Simulation summary

Calculations on CuIn24As7Te24 in P1 with r2SCAN+rVV10 yield a formation energy of -0.35 eV/atom.
With r2SCAN+rVV10, we obtain for C$_{11}$H$_{19}$N$_4$O$_4$P in P$\bar{1}$ a formation energy of -0.42 eV/atom.
Calculations on SrPd$_5$Ag$_7$ in Imm2 with r2SCAN yield a formation energy of -0.19 eV/atom.
With r2SCAN, we obtain for stillwellite-type BaBAsO$_5$ a formation energy of -2.40 eV/atom.
Calculations on SrAg2SnSe2S2 in C2 with r2SCAN+rVV10 yield a formation energy of -0.83 eV/atom.
With r2SCAN, we obtain for Nb$_8$PdSi$_2$Sb$_4$ in I$\bar{4}$2m a formation energy of -0.53 eV/atom.
Calculations on Hg$_2$Cd$_3$Te$_5$ in R3m with PBEsol yield a formation energy of -0.28 eV/atom.
Calculations on Ba5GaRu2O11 in Pnma with r2SCAN yield a formation energy of -2.37 eV/atom.